DFT results

When Sc6RuRh5 (space group Cmmm) is calculated with r²SCAN, the orbital-resolved DOS at EF for Sc 3d (eV⁻¹ per Sc atom) is 0.18, the orbital-resolved DOS at EF for Ru 4d (eV⁻¹ per Ru atom) is 0.14 and the orbital-resolved DOS at EF for Rh 4d (eV⁻¹ per Rh atom) is 0.13. When orthorhombic Ca5ScIn6 (space group Immm, no. 71) is calculated with r²SCAN, the orbital-resolved DOS at EF for Ca 3d (eV⁻¹ per Ca atom) is 0.30, the orbital-resolved DOS at EF for Sc 3d (eV⁻¹ per Sc atom) is 0.94, the orbital-resolved DOS at EF for In 5s (eV⁻¹ per In atom) is 0.045 and the orbital-resolved DOS at EF for In 5p (eV⁻¹ per In atom) is 0.40. We ran r²SCAN+U on GaV2O5 (space group P-1) and found that its elastic constant C44 is 67.1 GPa, its elastic constant C55 is 70.7 GPa, its elastic constant C66 is 109 GPa, its elastic constant C14 is 15.0 GPa, its elastic constant C15 is -0.9 GPa and its elastic constant C16 is 1.0 GPa. We ran GGA-PBEsol on Fe3Cu5 (space group P2/m) (at 4 GPa) (remark: doubtful) and found that its first-shell Fe bond distance (max.) is 2.575 Å and its relative volume change is -2.221 %. We ran r²SCAN on orthorhombic V3Mo2O12 (space group Pbcn, no. 60) and found that its maximum on-site magnetic moment is 0.56 μ_B, its net magnetization is 0.13 T, its absolute DOS spin polarization at EF is 98 % and its min(E_non-FM) − EFM is 22 meV per magnetic atom. We ran GGA-PBEsol on monoclinic MgGe4O9 (space group C2, no. 5) and found that its conduction-band effective mass is 0.31 m₀. We ran HSE on V_{Y}^0 in tetragonal MgYAu2 (space group P4/mmm, no. 123) (32-atom cell) and found that its average DOS within approximately ±0.4 eV of the Fermi level is 0.386 states/eV per atom. When hexagonal W4Mn3 (space group P6/mmm, no. 191) is calculated with r²SCAN, the tungsten 5d occupation number per atom is 5.0, the centre of gravity of the occupied W 5d states with respect to the Fermi energy is -2.80 eV, the manganese 3d occupation number per atom is 5.7 and the centre of gravity of the occupied Mn 3d states with respect to the Fermi energy is -2.73 eV. When PdPt2In4 (space group R-3m) is calculated with r²SCAN, the rigidity modulus is 17.9 GPa, the Young modulus is 50.7 GPa, the Poisson ratio is 0.42, the mass per unit volume is 10.7 g/cm3, the K is 102 GPa and the AU is 5.4. When orthorhombic Mo2VSi6 (space group C222, no. 21) is calculated with PET-OMat-S (machine-learned potential), the lowest zone-centre optic mode frequency (negative when imaginary) is 177.8 cm⁻¹. When the (111) surface of Sr4AlTaO8 (space group Cmmm) (ending in half a plane of O over 2 Sr) is calculated with r²SCAN, the surface energy is 1.10 J/m^2. We ran r²SCAN+rVV10 with HSE06 band edges on V_{Sr} in antiperovskite Sr3SnO (space group Pm-3m, no. 221) and found that its E(0/-) - E_VBM is 0.00 eV, its E_CBM - E(0/-) is 0.16 eV, its E(-/2-) - E_VBM is 0.00 eV and its E_CBM - E(-/2-) is 0.15 eV.